Formula	Space group	Theory	Conventional cell volume [Å³]	Number of atoms in the cell
NaBaAgGeS₄	I-4	PET-OMat-S (machine-learned potential)	401.1	16